formula; functional; remark; vibrational entropy at 300 K [k_B per atom]; zero-point energy [meV/atom]
amorphous 70.1SiO₂–29.9Al₂O₃ (mol%); r²SCAN+rVV10; a learned potential made the glass; 1.67; 98.7
amorphous Si₀.₆₄Mg₀.₂₇Ca₀.₀₉O₁.₁₃₃N₀.₃₃₈; r²SCAN+rVV10; a learned potential made the glass; 1.71; 95.8
amorphous 57.3SiO₂–20.8CaO–17.7ZrO₂–4.2B₂O₃ (mol%); r²SCAN+rVV10; a learned potential made the glass; 1.95; 92.4
amorphous 80ZnO–20SnO₂ (mol%); r²SCAN+rVV10; a learned potential made the glass; 2.74; 60.1
amorphous 43.9In₂O₃–56.1ZnO (mol%); r²SCAN+rVV10; a learned potential made the glass; 2.77; 58.5
amorphous 56ZrO₂–44TiO₂ (mol%); r²SCAN+rVV10; a learned potential made the glass; 2.13; 71.6
amorphous Ge₂₉Sn₁₂Si₉Te₅₀; r²SCAN+rVV10; a learned potential made the glass; 5.38; 23.2
amorphous 77ZrO₂–23TiO₂ (mol%); r²SCAN+rVV10; a learned potential made the glass; 2.16; 70.4
amorphous H₅N₅₃.₅Si₄₁.₅ (2.8 g/cm3); r²SCAN+rVV10; a learned potential made the glass; 1.198; 116
amorphous Si55P23Al22 oxide; r²SCAN+rVV10; a learned potential made the glass; 1.73; 103
amorphous C90B5N5 at 3.092 g/cm³; r²SCAN+rVV10; a learned potential made the glass; 0.463; 168
amorphous Al₀.₅₆Lu₀.₃₃Si₀.₁₁O₀.₆₂₂N₀.₆₂₂; r²SCAN+rVV10; a learned potential made the glass; 1.97; 83.0
amorphous 40.8In₂O₃–36.6SnO₂–22.5WO₃ (mol%); r²SCAN+rVV10; a learned potential made the glass; 2.59; 65.8
amorphous Sb₅₉S₂₉Te₁₂; r²SCAN+rVV10; a learned potential made the glass; 5.23; 24.2
amorphous 66.7In₂O₃–20ZrO₂–13.3HfO₂ (mol%); r²SCAN+rVV10; a learned potential made the glass; 2.65; 61.1
amorphous Si₆₃N₂₇C₁₀ (2.537 g/cm3); r²SCAN+rVV10; a learned potential made the glass; 1.71; 88.2